First-principles data

1. YIr<sub>3</sub>Si<sub>2</sub> in Imma: r²SCAN shortest Ir–Si distance 2.41 Å, shortest Y–Ir distance 3.10 Å